DFT results

Q: What does r2SCAN+rVV10 with HSE06 band edges give for V_Ba in B1 BaSe?
A: The zero phonon line (electron capture at charge -1) is 1.88 eV, the relaxation energy (electron capture at charge -1) is 0.35 eV, the mean phonon energy (electron capture at charge -1) is 15 meV, the lower bound on the Huang Rhys factor (electron capture at charge -1) is 23.1, the classical barrier to nonradiative capture (electron capture at charge -1) is 1.67 eV and the emission peak if radiative (electron capture at charge -1) is 1.53 eV.